First-principles data

Compound	Symmetry	Functional	Bulk modulus [GPa]
MnCoAl$_5$	Cmcm, No. 63	DFT (r2SCAN)	116